Computed values

We ran r2SCAN + SOC on positive charge carriers (holes) in Ba1 Ca2 Sb2 (P3̄m1) (remark: The undoped crystal's own electrons and holes change the coefficient by 10 μV/K or more up to 10¹⁸ per cm³ at 900 K, and the second set's often at heavier doping and lower temperature too. Those values hang on the gap, and on giving electrons and holes the same relaxation time. r2SCAN usually makes a gap too narrow. HSE06 gives these bands a gap of 1.62 eV) and found that its max. power factor/τ (T = 300 K) is 6.6 ×10¹⁰ W/(m K² s), its max. power factor/τ (T = 600 K) is 18 ×10¹⁰ W/(m K² s) and its max. power factor/τ (T = 900 K) is 24 ×10¹⁰ W/(m K² s).

When positive charge carriers (holes) in Mg2 N6 Ta2 Ti1 (C2/m) is calculated with HSE06 + SOC, the maximum power factor divided by relaxation time at 300 K with a Seebeck coefficient magnitude of at least 100 μV/K is 11 ×10¹⁰ W/(m K² s).

We ran HSE06 + SOC on positive charge carriers (holes) in Ag1 Bi1 Mo4 O14 (I4) (remark: The holes are so heavy that they may hop rather than move in bands, which the calculation assumes) and found that its max. power factor/τ (T = 300 K) is 0.75 ×10¹⁰ W/(m K² s), its max. power factor/τ (T = 600 K) is 0.44 ×10¹⁰ W/(m K² s) and its max. power factor/τ (T = 900 K) is 0.44 ×10¹⁰ W/(m K² s).

We ran r2SCAN + SOC on positive charge carriers (holes) in Ag1 Cu2 Nb1 Se4 (P4̄2m) and found that its max. power factor/τ (T = 300 K) is 8.8 ×10¹⁰ W/(m K² s), its max. power factor/τ (T = 600 K) is 26 ×10¹⁰ W/(m K² s) and its max. power factor/τ (T = 900 K) is 42 ×10¹⁰ W/(m K² s).

We ran r2SCAN + SOC on positive charge carriers (holes) in Cd1 Mg1 S4 Zn2 (I4̄2m) and found that its max. power factor/τ (T = 300 K) is 19 ×10¹⁰ W/(m K² s), its max. power factor/τ (T = 600 K) is 53 ×10¹⁰ W/(m K² s) and its max. power factor/τ (T = 900 K) is 84 ×10¹⁰ W/(m K² s).

When conduction electrons in Ca1 Mg1 Sn1 (Pnma) is calculated with r2SCAN + SOC (remark: The undoped crystal's own electrons and holes change the coefficient by 10 μV/K or more up to 10²⁰ per cm³ at 300 K, up to 10²⁰ at 600 K and up to 10²⁰ at 900 K, and the second set's often at heavier doping and lower temperature too. Those values hang on the overlap, and on giving electrons and holes the same relaxation time. r2SCAN can close a real gap. HSE06 gives these bands no gap), the maximum power factor divided by relaxation time at 600 K with a Seebeck coefficient magnitude of at least 100 μV/K is 35 ×10¹⁰ W/(m K² s).

We ran HSE06 hybrid DFT on positive charge carriers (holes) in SmOBr (samarium oxybromide) (P4/nmm) and found that its max. power factor/τ (T = 300 K) is 20 ×10¹⁰ W/(m K² s), its max. power factor/τ (T = 600 K) is 44 ×10¹⁰ W/(m K² s) and its max. power factor/τ (T = 900 K) is 63 ×10¹⁰ W/(m K² s).

When positive charge carriers (holes) in Ag4 O4 S1 Te1 (P2₁3) is calculated with r2SCAN + SOC (remark: The undoped crystal's own electrons and holes change the coefficient by 10 μV/K or more up to 10¹⁸ per cm³ at 900 K, and the second set's often at heavier doping and lower temperature too. Those values hang on the gap, and on giving electrons and holes the same relaxation time. r2SCAN usually makes a gap too narrow. HSE06 gives these bands a gap of 1.73 eV; The holes are so heavy that they may hop rather than move in bands, which the calculation assumes), the max. power factor/τ (T = 600 K) is 9.0 ×10¹⁰ W/(m K² s) and the max. power factor/τ (T = 900 K) is 9.9 ×10¹⁰ W/(m K² s).